* ordered Hf0.5Zr0.5O2 (space group I41/a), -1% equibiaxial strain in (001): PBEsol unit cell dimension a 4.998 Å, c 10.35 Å, ρ 8.571 g/cm^3, mean nearest-neighbour distance 2.050 Å, d_min(Hf–first shell) 2.047 Å, maximum distance from Hf to its first-shell neighbors 2.047 Å
* tetragonal Zr2Co (space group I4/mcm): vdW-DF3-opt2 unit cell dimension a 6.280 Å, c 5.458 Å; vs lab value: a = 6.363, c = 5.469 Å (CuAl2 type, single crystal, single-crystal X-ray diffraction)
* trigonal AlB2P3 (space group P3m1): PBEsol unit cell dimension a 3.362 Å, c 17.38 Å, ρ 2.763 g/cm^3, mean nearest-neighbour distance 2.031 Å, d_min(B–first shell) 1.967 Å, maximum distance from B to its first-shell neighbors 2.042 Å
* rhombohedral Mg2Cu3Ge (space group R-3m): r²SCAN unit cell dimension a 5.014 Å, c 12.01 Å, ρ 5.940 g/cm^3, mean nearest-neighbour distance 2.614 Å